HSE06 predicts that Ba2 O1 S1 in R-3m has a calculated smallest direct gap of 3.18 eV.
r²SCAN+U gives Mn1 O5 Sr4 in R-3m a calculated smallest direct gap of 2.95 eV.
HSE06 gives As1 Rb2 Te3 in P-1 a calculated smallest direct gap of 1.39 eV.
r²SCAN+rVV10 predicts that cesium hexafluorovanadate(V) in P6_3mc has a calculated smallest direct gap of 3.75 eV.